First-principles data

formula	symmetry	functional	remark	result
Th2Pd2In	P4/mbm	DFT (r2SCAN)	-	unit cell volume 240.4 Å³; number of formula units Z 2
Ga3Mo6N4	P-6m2	DFT (r2SCAN)	-	unit cell volume 159.0 Å³; number of atoms in the cell 13
Ta2TiC3	Immm	DFT (PBE)	-	unit cell volume (Z = 2) 130.9 Å³
La2Ni4P3	I-4m2	DFT (PBEsol)	-	unit cell volume 285.8 Å³; number of atoms in the cell 18
TiSnTe4	P2/m	PBE+D3(BJ)	-	unit cell volume (6 atoms) 171.8 Å³
half-Heusler ZrCoBi	-	DFT (r2SCAN)	-	unit cell volume (12 atoms) 236.5 Å³
CuIn	R-3m	DFT (PBEsol)	-	unit cell volume (hexagonal axes, Z = 3) 103.8 Å³; volume per atom 17.30 Å³
ordered Si0.25Ge0.75	R3m	DFT (PBEsol)	-	unit cell volume (hexagonal axes, 24 atoms) 528.4 Å³
Yb3Pd	Pnma	DFT (r2SCAN)	-	unit cell volume (Z = 4) 448.0 Å³; volume per atom 28.00 Å³
SiBiSe3	P-31m	optB88-vdW	-	unit cell volume 285.6 Å³; number of formula units Z 2
rock-salt YN	Fm-3m	revPBE+D3	-	unit cell volume (8 atoms) 114.8 Å³; volume per atom 14.35 Å³
Ir3Ag2Cu	P3m1	DFT (PBE)	-	unit cell volume (Z = 2) 181.9 Å³
K2BrClF2	Cmcm	r2SCAN+rVV10	-	unit cell volume 720.2 Å³; number of formula units Z 4
RuCo	Pm-3m	PET-OMat-S (machine-learned potential)	-	unit cell volume (2 atoms) 24.97 Å³
Ta2W9Mo	P-3m1	PET-MAD-S 1.6 (machine-learned potential)	-	unit cell volume 194.5 Å³; number of formula units Z 1; volume per atom 16.21 Å³
ordered Ga0.75Al0.25Sb0.25As0.75	Pm	SevenNet-0 (machine-learned potential)	-	unit cell volume 201.0 Å³; number of atoms in the cell 8; volume per atom 25.12 Å³
Ti6AlSi	P-6m2	DFT (PBEsol)	-	unit cell volume (Z = 1) 124.7 Å³; volume per atom 15.59 Å³
WMo2Ru3	P-6m2	SevenNet-0 (machine-learned potential)	-	unit cell volume 90.03 Å³; number of formula units Z 1; volume per atom 15.01 Å³
Zn4Ag3	I4/mmm	PET-OMAD-S (machine-learned potential)	doubtful: it relaxed to a cell whose proportions differ from the given one's by over 8%	unit cell volume (Z = 2) 209.1 Å³
Pb2Sb2O4IBr	Pm	AM05	-	unit cell volume 234.2 Å³; number of formula units Z 1
LaBiFeAlO6	R3	hybrid DFT (HSE06)	not the ground state	unit cell volume (hexagonal axes) 346.1 Å³; number of formula units Z 3
CoPd2AuIn2	P-4m2	DFT (PBEsol)	-	unit cell volume 101.2 Å³; number of atoms in the cell 6
MnFeF5	Pnma	r2SCAN+U	-	unit cell volume 370.7 Å³; number of atoms in the cell 28
MgIrO3	P-1	r2SCAN+rVV10	-	unit cell volume (10 atoms) 104.4 Å³